Calculated properties

| Formula | Space group | Theory | Result |
|---|---|---|---|
| LaYNi$_{2}$Ga$_{2}$ | P$\bar{3}$m1, no. 164 | r2SCAN | average Bader volume of La 23.1 Å3; average Bader volume of Y 15.0 Å3; average Bader volume of Ni 19.7 Å3; average Bader volume of Ga 20.8 Å3 |
| CeCd(PO4)2 | I-4m2 | r2SCAN | average Bader volume of Ce 14.9 Å3; average Bader volume of Cd 13.2 Å3; average Bader volume of P 2.8 Å3; average Bader volume of O 14.2 Å3 |
| TiWP | P$\bar{6}$2m, no. 189 | r2SCAN | average Bader volume of Ti 9.5 Å3; average Bader volume of W 16.7 Å3; average Bader volume of P 16.6 Å3 |
| EuYbInS$_{4}$ | Pnma, no. 62 | r2SCAN+rVV10 | average Bader volume of Eu 19.4 Å3; average Bader volume of Yb 15.0 Å3; average Bader volume of In 19.2 Å3; average Bader volume of S 32.8 Å3 |